Q: What does DFT-r2SCAN give for Sr3Cu2Zn2As4 [P-3m1]?
A: The E_f is -0.89 eV per atom.

Q: What does RPA@PBEsol give for Co3Ni [P4/mmm] (remark: doubtful: it includes the strain energy of another functional's geometry)?
A: The E_f is -0.01 eV per atom.

Task: estimate the DFT-PBEsol result for Zr3Mo3Ge2Si [P-62m].
Answer: E_f -0.65 eV per atom

Task: estimate the DFT-PBEsol result for BaCaZrPbO6 [Cm] (1/1 SL).
Answer: E_f -2.57 eV per atom